Formula & Symmetry & Method & Position of the reflectivity dip [nm] & Reflectance at the dip [%] \\
\hline
La2Ni3PdGa2 & P3m1 & r²SCAN & 690 & 50 \\
PdPt2Se4 & Fd-3m & r²SCAN & 400 & 35 \\